When CrNiSi2 [P21, #4] is calculated with GGA-PBE, the cell volume V (Z = 2) is 94.24 Å³.
When GaTaO4 (gallium tantalate) [Pna21, #33] is calculated with MACE-MPA-0 (machine-learned potential), the cell volume V (Z = 4) is 264.1 Å³ and the volume per atom is 11.01 Å³.
We ran r²SCAN on ScTiAu4 [P4/mmm] and found that its cell volume V (6 atoms) is 105.3 Å³.
We ran GGA-PBEsol on Rb2NbBr6 [C2/m] and found that its cell volume V (Z = 2) is 568.3 Å³ and its volume per atom is 31.57 Å³.
When Y4SiO8 [C2/m, #12] is calculated with r²SCAN, the cell volume V (26 atoms) is 355.2 Å³.
We ran r²SCAN on Zr2VGe6 [C222, #21] and found that its cell volume V is 304.5 Å³, its number of atoms in the cell is 18 and its volume per atom is 16.92 Å³.
When MgZnGaSbN4 [Pc, #7] is calculated with r2SCAN+rVV10, the cell volume V is 201.1 Å³ and the number of formula units Z is 2.
We ran r2SCAN+rVV10 on Ti2ReSe2Te4 [P3m1] and found that its cell volume V is 231.6 Å³ and its number of formula units Z is 1.
We ran r2SCANh on Ag2MnS2 [Cc, #9] and found that its cell volume V (20 atoms) is 448.6 Å³.
When NbRhPtZn [F222] is calculated with GGA-PBEsol (remark: doubtful: it relaxed to a cell whose proportions differ from the given one's by over 8%), the cell volume V is 234.2 Å³, the number of atoms in the cell is 16 and the volume per atom is 14.64 Å³.
When TiO2 (titanium dioxide) [P6222, #180] is calculated with GGA-PBEsol, the cell volume V (Z = 3) is 176.3 Å³.
We ran HSE06+D3 on HfSn4SSe9 [Cm, #8] and found that its cell volume V is 788.6 Å³, its number of atoms in the cell is 30 and its volume per atom is 26.29 Å³.
We ran r²SCAN on V3Re3Si2B [P-62m] and found that its cell volume V (Z = 1) is 112.8 Å³.
We ran r²SCAN on Ru3RhPt2 [P3m1, #156] and found that its cell volume V is 85.08 Å³, its number of atoms in the cell is 6 and its volume per atom is 14.18 Å³.
When W3VGeSi7 [Cm, #8] is calculated with r²SCAN, the cell volume V is 322.6 Å³ and the number of formula units Z is 2.
We ran GGA-PBEsol on HfTaNb2N4 [P4mm] and found that its cell volume V is 85.79 Å³, its number of formula units Z is 1 and its volume per atom is 10.72 Å³.